{"compound": "α-germanium(II) selenide", "method": "r2SCAN+rVV10", "volume of the conventional unit cell [Å³]": 189.7, "number of formula units Z": 4}
{"compound": "Co2Pt2Ni5", "space_group": "C2/m", "method": "EAM (force field)", "volume of the conventional unit cell [Å³]": 206.7, "number of atoms in the cell": 18, "volume per atom [Å³]": 11.48}
{"compound": "Ta2NbIr", "space_group": "Fm-3m", "method": "r2SCAN", "volume of the conventional unit cell [Å³]": 266.6, "number of formula units Z": 4, "volume per atom [Å³]": 16.66}
{"compound": "cubic cobalt diselenide", "space_group": "No. 205", "method": "revPBE+D3", "volume of the conventional unit cell [Å³]": 189.1, "number of formula units Z": 4, "volume per atom [Å³]": 15.76}
{"compound": "alpha-quartz SiO2", "space_group": "P3121", "method": "PBE", "volume of the conventional unit cell [Å³]": 120.3, "number of atoms in the cell": 9}
{"compound": "La4As3N", "space_group": "No. 221", "method": "PBE", "volume of the conventional unit cell [Å³]": 218.6, "number of atoms in the cell": 8}
{"compound": "Sr2OCl2", "space_group": "No. 65", "method": "revPBE", "volume of the conventional unit cell (10 atoms) [Å³]": 249.6}
{"compound": "(H3O)Ti2O3(HF)F3·2H2O", "space_group": "No. 4", "method": "r2SCAN+rVV10", "volume of the conventional unit cell (Z = 2) [Å³]": 368.4}
{"compound": "cubic spinel trigermanium tetranitride", "method": "LDA", "volume of the conventional unit cell (56 atoms) [Å³]": 538.9}
{"compound": "PdZrSi3", "space_group": "No. 10", "method": "PET-OMat-S (machine-learned potential)", "volume of the conventional unit cell [Å³]": 166.5, "number of formula units Z": 2}
{"compound": "TiSnPb2S6", "space_group": "No. 25", "method": "rVV10", "volume of the conventional unit cell (Z = 1) [Å³]": 262.3, "volume per atom [Å³]": 26.23}
{"compound": "InAlS2", "space_group": "C2/c", "method": "r2SCAN", "volume of the conventional unit cell (16 atoms) [Å³]": 396.8}
{"compound": "Cu2Sb2Se5", "space_group": "No. 12", "method": "rVV10", "volume of the conventional unit cell (Z = 2) [Å³]": 465.5}
{"compound": "In5AlP4Bi2", "space_group": "No. 156", "method": "PBEsol", "volume of the conventional unit cell [Å³]": 338.0, "number of formula units Z": 1}
{"compound": "C15 Rh2Ho", "method": "r2SCAN+rVV10", "volume of the conventional unit cell [Å³]": 410.4, "number of atoms in the cell": 24}
{"compound": "Pd6In3Hf2Ga", "space_group": "Cmmm", "method": "r2SCAN+SOC", "volume of the conventional unit cell [Å³]": 414.7, "number of formula units Z": 2}
{"compound": "CdZn2MgCa", "space_group": "No. 119", "method": "rVV10", "volume of the conventional unit cell [Å³]": 224.8, "number of atoms in the cell": 10}
{"compound": "ordered BaZr0.5Ti0.5O3", "space_group": "No. 225", "method": "PBE", "volume of the conventional unit cell (40 atoms) [Å³]": 563.2, "volume per atom [Å³]": 14.08}
{"compound": "gamma-trisilicon tetranitride", "space_group": "No. 227", "method": "PBE", "volume of the conventional unit cell [Å³]": 472.8, "number of formula units Z": 8, "volume per atom [Å³]": 8.442}
{"compound": "SnPd2Mg", "space_group": "No. 225", "method": "PET-OMat-S (machine-learned potential)", "volume of the conventional unit cell (16 atoms) [Å³]": 276.1}
{"compound": "InYN2", "space_group": "No. 166", "method": "PBE", "volume of the conventional unit cell (hexagonal axes, Z = 3) [Å³]": 166.1}
{"compound": "CdHg4S5", "space_group": "No. 156", "method": "HSE06+D3", "volume of the conventional unit cell [Å³]": 497.2, "number of formula units Z": 2}
{"compound": "ordered RuGe0.25Si0.75", "space_group": "No. 146", "method": "PBEsol", "volume of the conventional unit cell (hexagonal axes) [Å³]": 316.7, "number of atoms in the cell": 24, "volume per atom [Å³]": 13.19}
{"compound": "NiCuYGe2", "space_group": "No. 119", "method": "MACE-MPA-0 (machine-learned potential)", "volume of the conventional unit cell [Å³]": 166.4, "number of formula units Z": 2}
{"compound": "LiTa3O8", "space_group": "P21/c", "method": "MACE-MPA-0 (machine-learned potential)", "volume of the conventional unit cell (Z = 4) [Å³]": 570.4, "volume per atom [Å³]": 11.88}
{"compound": "PbSi3", "space_group": "No. 42", "method": "PBEsol", "volume of the conventional unit cell [Å³]": 408.2, "number of atoms in the cell": 16}
{"compound": "CuFeCm2O6", "space_group": "No. 14", "method": "r2SCAN+U", "volume of the conventional unit cell [Å³]": 231.2, "number of atoms in the cell": 20, "volume per atom [Å³]": 11.56}
{"compound": "GaTlIr2Fe2Hf2", "space_group": "No. 115", "method": "r2SCAN", "volume of the conventional unit cell [Å³]": 246.6, "number of atoms in the cell": 16, "volume per atom [Å³]": 15.41}
{"compound": "Ga4Pt2CaSr", "space_group": "No. 38", "method": "PET-OMat-S (machine-learned potential)", "volume of the conventional unit cell [Å³]": 334.8, "number of formula units Z": 2}
{"compound": "Mg3ZnO4", "space_group": "Cmmm", "method": "LDA", "volume of the conventional unit cell (16 atoms) [Å³]": 149.0, "volume per atom [Å³]": 9.310}
{"compound": "NbPt2Se3Te3", "space_group": "P3m1", "method": "rVV10", "volume of the conventional unit cell (Z = 1) [Å³]": 224.5}
{"compound": "PdTa3", "space_group": "No. 223", "method": "PBEsol", "volume of the conventional unit cell [Å³]": 135.3, "number of formula units Z": 2, "volume per atom [Å³]": 16.92}